Crystal  Space group  Functional  Result
intermetallic ZrPtAl2  Pnma, no. 62  r2SCAN  orbital-resolved DOS at EF for Zr 4d (eV⁻¹ per Zr atom) 0.34; orbital-resolved DOS at EF for Pt 5d (eV⁻¹ per Pt atom) 0.058; orbital-resolved DOS at EF for Al 3p (eV⁻¹ per Al atom) 0.059
intermetallic YSc2Ag  Immm, no. 71  r2SCAN  orbital-resolved DOS at EF for Y 4d (eV⁻¹ per Y atom) 1.39; orbital-resolved DOS at EF for Sc 3d (eV⁻¹ per Sc atom) 1.49; orbital-resolved DOS at EF for Ag 4d (eV⁻¹ per Ag atom) 0.11
intermetallic BaSr2Ni  Pnna, no. 52  r2SCAN  orbital-resolved DOS at EF for Ba 5d (eV⁻¹ per Ba atom) 0.47; orbital-resolved DOS at EF for Sr 4d (eV⁻¹ per Sr atom) 0.36; orbital-resolved DOS at EF for Ni 3d (eV⁻¹ per Ni atom) 0.084
La2Mg3Pd2Al  Cm  r2SCAN  orbital-resolved DOS at EF for La 5d (eV⁻¹ per La atom) 0.87; orbital-resolved DOS at EF for La 4f (eV⁻¹ per La atom) 0.083; orbital-resolved DOS at EF for Pd 4d (eV⁻¹ per Pd atom) 0.11; orbital-resolved DOS at EF for Al 3p (eV⁻¹ per Al atom) 0.53
yttrium nickel iridium germanide (Y2NiIr3Ge4)  P-4m2, no. 115  r2SCAN  orbital-resolved DOS at EF for Y 4d (eV⁻¹ per Y atom) 0.60; orbital-resolved DOS at EF for Ni 3d (eV⁻¹ per Ni atom) 0.43; orbital-resolved DOS at EF for Ir 5d (eV⁻¹ per Ir atom) 0.44; orbital-resolved DOS at EF for Ge 4s (eV⁻¹ per Ge atom) 0.025; orbital-resolved DOS at EF for Ge 4p (eV⁻¹ per Ge atom) 0.30
YScAu2  P4/mmm  r2SCAN  orbital-resolved DOS at EF for Y 4d (eV⁻¹ per Y atom) 0.72; orbital-resolved DOS at EF for Sc 3d (eV⁻¹ per Sc atom) 0.77; orbital-resolved DOS at EF for Au 5d (eV⁻¹ per Au atom) 0.078
titanium niobium germanide (Ti2Nb3Ge3)  Cmcm, no. 63  r2SCAN  orbital-resolved DOS at EF for Ti 3d (eV⁻¹ per Ti atom) 1.11; orbital-resolved DOS at EF for Nb 4d (eV⁻¹ per Nb atom) 0.97; orbital-resolved DOS at EF for Ge 4s (eV⁻¹ per Ge atom) 0.027; orbital-resolved DOS at EF for Ge 4p (eV⁻¹ per Ge atom) 0.12
intermetallic Hf2FeCo  P4/mmm, no. 123  r2SCAN  orbital-resolved DOS at EF for Hf 5d (eV⁻¹ per Hf atom) 0.33; orbital-resolved DOS at EF for Fe 3d (eV⁻¹ per Fe atom) 0.41; orbital-resolved DOS at EF for Co 3d (eV⁻¹ per Co atom) 0.19
Rb3AgPb2F9  P-3m1  r2SCAN  orbital-resolved DOS at EF for Ag 4d (eV⁻¹ per Ag atom) 0.78; orbital-resolved DOS at EF for Pb 6s (eV⁻¹ per Pb atom) 0.25; orbital-resolved DOS at EF for Pb 6p (eV⁻¹ per Pb atom) 0.017; orbital-resolved DOS at EF for F 2p (eV⁻¹ per F atom) 0.12
Ti2Ni3Cu2  C2/m  r2SCAN  orbital-resolved DOS at EF for Ti 3d (eV⁻¹ per Ti atom) 0.66; orbital-resolved DOS at EF for Ni 3d (eV⁻¹ per Ni atom) 0.29; orbital-resolved DOS at EF for Cu 3d (eV⁻¹ per Cu atom) 0.096
intermetallic Sr6Pd3Ga  P2_1/m, no. 11  r2SCAN  orbital-resolved DOS at EF for Sr 4d (eV⁻¹ per Sr atom) 0.47; orbital-resolved DOS at EF for Pd 4d (eV⁻¹ per Pd atom) 0.085; orbital-resolved DOS at EF for Ga 4s (eV⁻¹ per Ga atom) 0.037; orbital-resolved DOS at EF for Ga 4p (eV⁻¹ per Ga atom) 0.84
strontium actinium cobalt oxide (SrAcCoO4)  Ama2, no. 40  r²SCAN+U  orbital-resolved DOS at EF for Sr 4d (eV⁻¹ per Sr atom) 0.012; orbital-resolved DOS at EF for Co 3d (eV⁻¹ per Co atom) 0.24; orbital-resolved DOS at EF for Ac 6d (eV⁻¹ per Ac atom) 0.012; orbital-resolved DOS at EF for Ac 5f (eV⁻¹ per Ac atom) 0.005; orbital-resolved DOS at EF for O 2p (eV⁻¹ per O atom) 0.12
intermetallic Ca5Ag3  P6_3/mcm, no. 193  r2SCAN  orbital-resolved DOS at EF for Ca 3d (eV⁻¹ per Ca atom) 0.49; orbital-resolved DOS at EF for Ag 4d (eV⁻¹ per Ag atom) 0.024
intermetallic Sc11Mg9Rh4  Cmmm, no. 65  r2SCAN  orbital-resolved DOS at EF for Sc 3d (eV⁻¹ per Sc atom) 1.10; orbital-resolved DOS at EF for Rh 4d (eV⁻¹ per Rh atom) 0.26
intermetallic YSc3  P6_3/mmc, no. 194  r2SCAN  orbital-resolved DOS at EF for Y 4d (eV⁻¹ per Y atom) 0.75; orbital-resolved DOS at EF for Sc 3d (eV⁻¹ per Sc atom) 0.74
Ag4Au2In  C2/m  r2SCAN  orbital-resolved DOS at EF for Ag 4d (eV⁻¹ per Ag atom) 0.047; orbital-resolved DOS at EF for Au 5d (eV⁻¹ per Au atom) 0.072; orbital-resolved DOS at EF for In 5s (eV⁻¹ per In atom) 0.11; orbital-resolved DOS at EF for In 5p (eV⁻¹ per In atom) 0.66
La2CoCu3  Pmm2  r2SCAN  orbital-resolved DOS at EF for La 5d (eV⁻¹ per La atom) 0.94; orbital-resolved DOS at EF for La 4f (eV⁻¹ per La atom) 0.087; orbital-resolved DOS at EF for Co 3d (eV⁻¹ per Co atom) 0.48; orbital-resolved DOS at EF for Cu 3d (eV⁻¹ per Cu atom) 0.075
intermetallic Ir2Cu3  R-3m, no. 166  r2SCAN  orbital-resolved DOS at EF for Ir 5d (eV⁻¹ per Ir atom) 1.25; orbital-resolved DOS at EF for Cu 3d (eV⁻¹ per Cu atom) 0.22
intermetallic ScHfZnGa  F-43m, no. 216  r2SCAN  orbital-resolved DOS at EF for Sc 3d (eV⁻¹ per Sc atom) 0.59; orbital-resolved DOS at EF for Hf 5d (eV⁻¹ per Hf atom) 0.80; orbital-resolved DOS at EF for Zn 3d (eV⁻¹ per Zn atom) 0.009; orbital-resolved DOS at EF for Ga 4s (eV⁻¹ per Ga atom) 0.027; orbital-resolved DOS at EF for Ga 4p (eV⁻¹ per Ga atom) 0.067
rubidium copper chloride (Rb2Cu2Cl5)  Ima2, no. 46  r²SCAN+U+rVV10  orbital-resolved DOS at EF for Cu 3d (eV⁻¹ per Cu atom) 0.69; orbital-resolved DOS at EF for Cl 3p (eV⁻¹ per Cl atom) 0.18
scandium gallium carbide (Sc6Ga2C)  Fm-3m, no. 225  r2SCAN  orbital-resolved DOS at EF for Sc 3d (eV⁻¹ per Sc atom) 0.88; orbital-resolved DOS at EF for Ga 4s (eV⁻¹ per Ga atom) 0.004; orbital-resolved DOS at EF for Ga 4p (eV⁻¹ per Ga atom) 0.17; orbital-resolved DOS at EF for C 2p (eV⁻¹ per C atom) 0.050
intermetallic InSn3Bi  Pnma, no. 62  r²SCAN+rVV10  orbital-resolved DOS at EF for In 5s (eV⁻¹ per In atom) 0.12; orbital-resolved DOS at EF for In 5p (eV⁻¹ per In atom) 0.29; orbital-resolved DOS at EF for Sn 5s (eV⁻¹ per Sn atom) 0.085; orbital-resolved DOS at EF for Sn 5p (eV⁻¹ per Sn atom) 0.40; orbital-resolved DOS at EF for Bi 6s (eV⁻¹ per Bi atom) 0.034; orbital-resolved DOS at EF for Bi 6p (eV⁻¹ per Bi atom) 0.50
lanthanum sulfide (La3S5)  P6_3/mcm, no. 193  r2SCAN  orbital-resolved DOS at EF for La 5d (eV⁻¹ per La atom) 0.009; orbital-resolved DOS at EF for La 4f (eV⁻¹ per La atom) 0.008; orbital-resolved DOS at EF for S 3p (eV⁻¹ per S atom) 0.085
La3SbI3  I4_132, no. 214  r²SCAN+rVV10  orbital-resolved DOS at EF for La 5d (eV⁻¹ per La atom) 1.01; orbital-resolved DOS at EF for La 4f (eV⁻¹ per La atom) 0.20; orbital-resolved DOS at EF for Sb 5s (eV⁻¹ per Sb atom) 0.001; orbital-resolved DOS at EF for Sb 5p (eV⁻¹ per Sb atom) 0.065; orbital-resolved DOS at EF for I 5p (eV⁻¹ per I atom) 0.048